GaAlB2Sb4 [Amm2, #38] by DFT-PBEsol => volume of the unit cell 367.4 Å³, number of atoms in the cell 16, volume per atom 22.97 Å³
TaWSi4 [F222, #22] by DFT-PBEsol => volume of the unit cell 333.0 Å³, number of atoms in the cell 24, volume per atom 13.87 Å³
In5P3S3 [Pmm2, #25] by DFT-PBEsol => volume of the unit cell (Z = 1) 288.6 Å³
TlAtF6 [R-3, #148] by DFT (r2SCAN) => volume of the unit cell (hexagonal axes) 412.8 Å³, number of atoms in the cell 24
Cs4BiSb3 [P2_1, #4] by DFT (r2SCAN) => volume of the unit cell 787.5 Å³, number of atoms in the cell 16
MgCu2SnTe4 [I-4, #82] by MACE-MPA-0+D3(BJ) (machine-learned potential) => volume of the unit cell (16 atoms) 470.2 Å³
Cs5F4Cl [C2/m, #12] by AM05 => volume of the unit cell (20 atoms) 601.4 Å³, volume per atom 30.07 Å³
Zr2TiPd2In3 [Amm2, #38] by DFT-PBEsol => volume of the unit cell 306.6 Å³, number of formula units Z 2, volume per atom 19.16 Å³
WMoO6 [P4mm, #99] by DFT-PBEsol => volume of the unit cell 111.5 Å³, number of formula units Z 1
Sc8AlGaN10 [P-1, #2] by DFT-PBE => volume of the unit cell 222.0 Å³, number of formula units Z 1, volume per atom 11.10 Å³
CS2 [P42/mnm] by r2SCAN+D3(BJ) => volume of the unit cell (Z = 2) 161.5 Å³
AlB7N8 [P3m1] by DFT-PBEsol => volume of the unit cell (Z = 1) 102.8 Å³